{"formula": "monoclinic ZrYSr₂As₄", "sg": "P2/m", "xc": "r2SCAN+rVV10", "stiffness matrix element C46 [GPa]": 21.6}